{"formula": "trigonal ReSSe", "sg": "P3̄m1, #164", "xc": "PBE+D3(BJ)", "volume of the unit cell (Z = 2) [Å³]": 107.5, "volume per atom [Å³]": 17.92}
{"formula": "hexagonal Cd₄TeSe₃", "sg": "P6₃mc, #186", "xc": "PET-OMat-S (machine-learned potential)", "cell volume V [Å³]": 503.0, "number of formula units Z": 2}
{"formula": "monoclinic ordered Sn₀.₅Ge₀.₅Si₂N₄", "sg": "Pm, #6", "xc": "PET-OMAD-S (machine-learned potential)", "conventional cell volume (14 atoms) [Å³]": 163.0, "volume per atom [Å³]": 11.64}
{"formula": "In3S4", "sg": "Fd-3m", "xc": "HSE06", "unit cell volume (56 atoms) [Å³]": 1348, "volume per atom [Å³]": 24.07}
{"formula": "cubic Mg₆Ga₂N", "sg": "Fm3̄m, #225", "xc": "r2SCAN-L", "volume of the conventional unit cell [Å³]": 618.0, "number of formula units Z": 4}
{"formula": "AlSiO3", "sg": "P-31m", "xc": "SevenNet-l3i5+D3(BJ) (machine-learned potential)", "volume of the unit cell [Å³]": 110.1, "number of atoms in the cell": 10}
{"formula": "tetragonal CdSc₂O₄", "sg": "P4̄2m, #111", "xc": "WC", "cell volume [Å³]": 113.6, "number of atoms in the cell": 7, "volume per atom [Å³]": 16.23}
{"formula": "monoclinic Y₂Nb₂C₃", "sg": "C2/m, #12", "xc": "r2SCAN+D3(BJ)", "volume of the unit cell (14 atoms) [Å³]": 217.0}
{"formula": "monoclinic Bi₄PO₄Br", "sg": "C2/m, #12", "xc": "PBE", "unit cell volume (20 atoms) [Å³]": 397.0}
{"formula": "hexagonal HfBeSi", "sg": "P6₃/mmc, #194", "xc": "PBEsol", "cell volume (6 atoms) [Å³]": 82.80}
{"formula": "rhombohedral Pb₃Mg₂S₄Se", "sg": "R3m, #160", "xc": "MACE-MPA-0 (machine-learned potential)", "unit cell volume (hexagonal axes) [Å³]": 718.8, "number of atoms in the cell": 30}
{"formula": "YSnGe", "sg": "P63/mmc", "xc": "r2SCAN+SOC", "unit cell volume [Å³]": 148.6, "number of formula units Z": 2}
{"formula": "tetragonal Ti₂RuSi₂", "sg": "P4/mbm, #127", "xc": "r²SCAN", "unit cell volume (Z = 2) [Å³]": 145.2}
{"formula": "rock-salt AgBr", "sg": "Fm-3m", "xc": "OFR2", "unit cell volume [Å³]": 185.0, "number of formula units Z": 4, "volume per atom [Å³]": 23.13}
{"formula": "Sr2Mn2BiAs3", "sg": "Pm", "xc": "r²SCAN", "unit cell volume [Å³]": 200.6, "number of atoms in the cell": 8}
{"formula": "tetragonal InGaN₂", "sg": "P4̄m2, #115", "xc": "PET-OMAD-S (machine-learned potential)", "cell volume [Å³]": 53.38, "number of formula units Z": 1, "volume per atom [Å³]": 13.34}